crystal	symmetry	theory	result
tetragonal MnIr4CuAl2	P4/mmm	PBEsol	unit cell volume (Z = 1) 105.6 Å³; volume per atom 13.20 Å³
trigonal Sn2GeC5	P3m1	r²SCAN-L	unit cell volume (Z = 1) 102.3 Å³